Q: What does r2SCAN+rVV10 and r2SCAN give for triclinic AgC₂N₂H₄S [P1̄]?
A: The conduction-band Fröhlich electron–phonon coupling constant is 3.90, the electron polaron binding energy Ep is 70 meV, the electron-polaron mass m_pol is 2.8 mₑ, the Fröhlich polaron coupling constant for holes is 4.61, the binding energy of the hole polaron is 84 meV and the mean energy of the longitudinal polar phonons is 17 meV.

Q: What does r2SCAN, for the best-conducting or the mean polarisation give for MnFeAl2 [Pmmm] (remark: above a zero of ε1 at 0.59 eV that is too damped to count)?
A: The lowest plasmon energy (best-conducting or mean polarization) is 17.87 eV.

Q: What does DFT (r2SCAN) give for orthorhombic Ga₂IrSc₆ [Immm]?
A: The mean Bader charge on scandium atoms is 1.18 e, the mean Bader charge on iridium atoms is -3.47 e and the mean Bader charge on gallium atoms is -1.79 e.

Task: estimate the DFT (r2SCAN) result for Mg2Ga4Al [I4/mmm].
Answer: average volume per atom 18.7 Å³/atom

Q: What does r2SCAN+rVV10 give for CdTe (110)/RbI (110)?
A: The work of interfacial separation is 0.192 J/m², the smallest cross-interface atomic separation is 2.95 angstrom and the interface dipole Δ is 0.582 eV.

Q: What does PET-MAD-S 1.6 (machine-learned potential) give for HgInPTe [R3m]?
A: The lowest ω_opt(Γ) (< 0 if imaginary) is 31.62 cm⁻¹.

Q: What does DFT (r2SCAN) give for the Al 2p core level of full-Heusler AlCo₂Fe (reference: aluminium, in space group 225)?
A: The Fermi-referenced EB is 71.54 eV, the XPS binding energy shift is -1.16 eV, the initial-state component of the XPS chemical shift is -1.58 eV and the final-state contribution to the core-level shift is 0.42 eV.

Task: estimate the HISS+SOC result for monoclinic Hg₂Mg₃Se₃Te₂ [Cm].
Answer: effective mass of electrons 0.15 mₑ

Q: What does DFT (r2SCAN) give for triclinic AsF₆HK₂ [P1]?
A: The EFG Vzz (As) is -21.3 ×10²¹ V/m², the ηQ(As) is 0.21, the magnitude of CQ(As) is 160 MHz, the highest NQR transition frequency for As is 80.8 MHz, the EFG Vzz (H) is 1.13 ×10²¹ V/m² and the ηQ(H) is 0.04.

Q: What does hybrid DFT (HSE06) give for rhombohedral Br₆GaNa₂Sc [R3]?
A: The calculated minimum direct band gap is 3.50 eV and the calculated fundamental gap including spin–orbit effects is 3.37 eV.

Q: What does RPA+ on r2SCAN's orbitals give for N migration by the vacancy mechanism in BeO (wurtzite, on O's site, paired with a vacancy of O, charge +1) (remark: this method missed its lab check)?
A: The activation energy for migration in the (0 0 1) plane is 2.54 eV.

Task: estimate the DFT (r2SCAN) result for tetragonal CInScZr₂ [P4/mmm].
Answer: perceptual lightness L* 77, CIELAB a* 0.00, colour coordinate b* -8 and CIE 1976 a,b chroma 8

Q: What does r2SCAN+rVV10 give for triclinic C₇H₁₁ClN₂O₂S [P1̄]?
A: The EFG Vzz (S) is 20.3 ×10²¹ V/m², the ηQ(S) is 0.99, the magnitude of CQ(S) is 34.1 MHz, the highest NQR transition frequency for S is 19.6 MHz, the EFG Vzz (Cl) is 3.76 ×10²¹ V/m² and the ηQ(Cl) is 0.11.

Task: estimate the DFT (r2SCAN) result for hexagonal GaNbNi₂ [P6₃/mmc].
Answer: perceptual lightness L* 81, CIELAB a* -1, colour coordinate b* 3 and CIE 1976 a,b chroma 4

Q: What does AFQMC on the volume (with the RPA's size correction) give for rhombohedral AsInO₃ [R3m]?
A: The bulk modulus from auxiliary-field quantum Monte Carlo is 93.1 GPa, the V_AFQMC is 15.37 Å³/atom and the AFQMC volume correction is -1.3 %.

Q: What does hybrid DFT (HSE06) give for orthorhombic CaFeN₃ [Cmcm]?
A: The calculated minimum direct band gap is 1.40 eV.

Task: estimate the DFT (r2SCAN) result for orthorhombic AsCu₁₄Zn [Amm2].
Answer: ωp 5.23 eV, Fermi velocity vF (rms) 6.63 ×10⁵ m/s, ρλ 12.9 ×10⁻¹⁶ Ω m², smallest intraband plasma frequency 4.83 eV, ωp,max 5.85 eV and resistivity × MFP along the best axis 10.9 ×10⁻¹⁶ Ω m²

Q: What does r2SCAN+U give for Mn2SiO4 [Pnma] (at 600 K)?
A: The force from third-order IFCs as % of that from second-order IFCs at classical thermal displacements is 20, the 4ph percentage of the scattering rate of heat-carrying modes is 16 and the 100 × κC/(κP + κC) is 30.

Task: estimate the DFT (r2SCAN) result for orthorhombic Ca₂LaNi [Cmcm].
Answer: net spin moment 0.12 μ_B/atom

Task: estimate the DFT (r2SCAN) result for a self-trapped electron in trigonal Ca₂MgO₃ [P3̄m1] (remark: no self-trapped carrier was found).
Answer: polaron binding energy 0.00 eV

Q: What does r2SCAN+rVV10 give for CsTl3Bi2 [P6/mmm]?
A: The theoretical density is 8.88 g/cm^3, the energy above the convex hull of competing phases is 183 meV atom⁻¹, the atomisation energy per atom is 2.19 eV per atom and the electronic density of states at the Fermi level N(EF) is 0.51 per eV per atom.

Q: What does DFT (r2SCAN) give for tetragonal SbSrTi [I4/mmm] (-0.5% biaxial strain parallel to (110))?
A: The lowest ω_opt(Γ) (< 0 if imaginary) is 80.10 cm⁻¹.

Q: What does r2SCAN+rVV10 give for triclinic C₉H₁₀ClNO₅S [P1̄]?
A: The electron effective mass at 5° from the a axis is 2.8 mₑ, the effective electron mass along a direction 11° from [010] is 18 mₑ and the effective electron mass at 3° to the ab-plane normal is 35 mₑ.

Q: What does DFT (r2SCAN) give for tetragonal CuMg₄O₅ [I4/mmm]?
A: The bulk/shear modulus ratio is 1.50, the longitudinal speed of sound is 8.71 km/s, the transverse elastic wave velocity vt is 5.18 km/s, the mean acoustic wave velocity is 5.73 km/s, the Debye temperature TD is 811 K and the minimum lattice thermal conductivity is 2.4 W m-1 K-1.